Calculated properties

crystal & symmetry & case & theory & remark & result \\
\hline
CrAsSe3 & Pnma, #62 & - & r2SCAN+rVV10 & - & average electron effective mass 0.41 m0 \\
2D heterostructure phosphorene/Bi2Te2S & - & - & r2SCAN+rVV10 with HSE06 band edges & this method failed a lab check: barrier for holes & barrier height for holes going from Bi2Te2S to phosphorene -0.282 eV \\
La3RhGa3Si2 & P-62m, #189 & - & r2SCAN meta-GGA & - & unscreened Drude plasma energy 2.61 eV; minimum unscreened ħω_p over polarizations 2.27 eV; energy of the lowest plasmon mode 13.81 eV; solar energy absorption of an opaque layer 46 %; visible light transmittance of a 10 nm film 17 %; width of the hyperbolic region 0.00 eV \\
Ta2Nb10RhAu3 & Pmmm & - & r2SCAN meta-GGA & - & unscreened Drude plasma energy 2.65 eV; minimum unscreened ħω_p over polarizations 2.52 eV; energy of the lowest plasmon mode 17.43 eV; −ε′/ε″ (633 nm) 0.21; solar energy absorption of an opaque layer 32 %; visible light transmittance of a 10 nm film 13 % \\
Ba3Au2Sn2 & C2/m, #12 & - & r2SCAN meta-GGA & - & C44 23.1 GPa; C55 18.8 GPa; C66 8.8 GPa; C15 3.0 GPa; C25 5.1 GPa; C35 5.0 GPa \\
WFeGe & F-43m, #216 & - & r2SCAN shifted to the HSE06 gap & - & direct-transition absorption coefficient α(589 nm) 7.4 per μm; ideal solar conversion efficiency of a 0.5 micron thick PV cell without phonon-assisted absorption 8.9 % \\
HfGeSe3 & Pnma, #62 & - & r2SCAN+rVV10 & - & incompressibility 26 GPa \\
Co2MnSn & Fm-3m & - & r2SCAN meta-GGA & - & avg. Bader charge (Co) -0.40 e; avg. Bader charge (Mn) 0.56 e; avg. Bader charge (Sn) 0.25 e \\
Sc4As2S3 & P-1, #2 & - & r2SCAN+rVV10 & - & total magnetic moment per atom 0.00 μ_B/atom \\
MnFe2Co4Ge & I4/mmm, #139 & (100) slab & r2SCAN meta-GGA & - & electron work function 4.78 eV \\
Zn3CoO4 & Pmn2_1, #31 & - & HSE06 hybrid DFT & - & magnitude of the largest Co magnetic moment within atomic spheres 2.51 μ_B \\
Cu2Al2SeS3 & C2 & N on Se's site & r2SCAN with HSE06 band edges & further charges may be stable & trap level Et − Ev (1−/0) 0.68 eV; trap depth Ec − Et (1−/0) 2.17 eV \\